| Formula | Space group | Theory | Result |
|---|---|---|---|
| Ga3PtLa3 | C2/m | r²SCAN | elastic constant (C11) 68.5 GPa; elastic constant (C12) 46.6 GPa; elastic constant (C13) 52.0 GPa; elastic constant (C22) 102 GPa; elastic constant (C23) 50.8 GPa; elastic constant (C33) 83.7 GPa |
| Ga2InSr8 | C2/m | r²SCAN | elastic constant (C11) 32.5 GPa; elastic constant (C12) 11.5 GPa; elastic constant (C13) 9.2 GPa; elastic constant (C22) 39.8 GPa; elastic constant (C23) 14.1 GPa; elastic constant (C33) 37.6 GPa |
| Co10MnB3 | Fm-3m | r²SCAN | elastic constant (C11) 313 GPa; elastic constant (C12) 153 GPa; elastic constant (C44) 105 GPa |
| LaYO3 | P21/m | r²SCAN | elastic constant (C11) 148 GPa; elastic constant (C12) 56.5 GPa; elastic constant (C13) 41.9 GPa; elastic constant (C22) 156 GPa; elastic constant (C23) 70.4 GPa; elastic constant (C33) 152 GPa |
| C9H13ClNO2P | P-1 | r2SCAN+rVV10 | elastic constant (C45) 0.8 GPa; elastic constant (C46) 0.2 GPa; elastic constant (C56) -1.3 GPa |
| Sr2PtAu3Al4 | P-4m2 | r²SCAN | elastic constant (C11) 137 GPa; elastic constant (C12) 41.0 GPa; elastic constant (C13) 75.3 GPa; elastic constant (C33) 113 GPa; elastic constant (C44) 31.3 GPa; elastic constant (C66) 19.6 GPa |
| ordered SrMg0.5Zn1.5Al2 | P-4m2 | r²SCAN | elastic constant (C11) 95.3 GPa; elastic constant (C12) 20.2 GPa; elastic constant (C13) 43.5 GPa; elastic constant (C33) 82.8 GPa; elastic constant (C44) 44.1 GPa; elastic constant (C66) 36.0 GPa |
| SnLa4SbTe2 | P2/m | r2SCAN+rVV10 | elastic constant (C11) 93.2 GPa; elastic constant (C12) 28.7 GPa; elastic constant (C13) 42.6 GPa; elastic constant (C22) 96.9 GPa; elastic constant (C23) 43.9 GPa; elastic constant (C33) 81.5 GPa |